Within r²SCAN, trigonal TiNb3Ga2N2 [P3m1] is found to have a calculated electronic band gap of 0.00 eV.
Within r²SCAN, BaGd2Si3O10 [P21/m] is found to have a calculated minimum direct band gap of 5.08 eV.